Computed values

## PrNi2Ge2 [P4/nmm]
DFT-PBE results
remark: 4f moments left out
net moment m per formula unit: 0.00 μB

## Sb4B2O9 [P21]
DFT-HSE06 results
net moment m per formula unit: 0.00 μB

## cubic Ag2 In1 Sc1 [Fm-3m, #225]
r2SCAN+rVV10 results
net moment m per formula unit: 0.00 μB

## trigonal ZnCO₃ (zinc carbonate) [P3₁21, #152]
DFT-r2SCAN results
net moment m per formula unit: 0.00 μB

## Mo3Mn2C [I4/mmm]
DFT-r2SCAN results
net moment m per formula unit: 0.00 μB

## BaTiO3 [P41]
DFT-r2SCAN results
net moment m per formula unit: 0.00 μB

## orthorhombic Ru3 Si3 V1 Zr2 [Amm2, #38]
SCAN results
remark: another spin order may be lower
net moment m per formula unit: 1.38 μB

## tetragonal Ba4 Cu1 Ge4 Mg1 O14 [P-4, #81]
DFT-PBEsol results
remark: another spin order may be lower
net moment m per formula unit: 1.00 μB